First-principles data

Q: What does r2SCAN give for RbReO$_{3}$S (space group P2$_{1}$/c, no. 14)?
A: The electron effective mass m* is 5.80 m_e.

Q: What does r2SCAN give for BaO$_{6}$Br$_{2}$ (space group C2/c, no. 15) (remark: doubtful)?
A: The harmonic mean of the directional hole effective masses is 4.542 m_e.

Q: What does LDA give for PdCd$_{2}$ (space group I4/mcm, no. 140) (using the PdIn$_{2}$ cell parameters)?
A: The density of states within about 0.4 eV of the Fermi energy is 0.317 states/eV per atom.

Q: What does r2SCAN+rVV10 give for Sn$_{3}$AsS$_{6}$ (space group P2$_{1}$/m, no. 11)?
A: The mean atomic volume is 24.4 Å3/atom.

Q: What does SCAN give for Rb2SrCaAs2 (space group P-4m2)?
A: The electron effective mass m* is 0.25 m_e.

Q: What does r2SCAN+rVV10 shifted to the HSE06 gap give for HgCd$_{2}$S$_{3}$ (space group Cmc2$_{1}$, no. 36)?
A: The n$_{∞}$ is 2.44, the optical permittivity ε$_{opt}$ is 5.96, the refractive index at a wavelength of 589 nm is 2.64, the static electronic birefringence is 0.010, the Δn(589 nm) is 0.046 and the direct-transition absorption onset at α = 1 × 10⁴ cm⁻¹ is 1.64 eV.

Task: estimate the r2SCAN+rVV10 result for HfSiO$_{4}$(110) with a cubic TaN(100) overlayer.
Answer: shortest film–substrate distance 2.12 Å and interface dipole -0.47 eV

Q: What does r2SCAN give for BaCo$_{8}$P$_{4}$ (space group I4/m, no. 87)?
A: The shear modulus G is 79.3 GPa, the Young's modulus E is 203 GPa, the Poisson's ratio is 0.28, the theoretical density is 7.08 g/cm3, the bulk modulus (K) is 152 GPa and the A$_{U}$ is 0.66.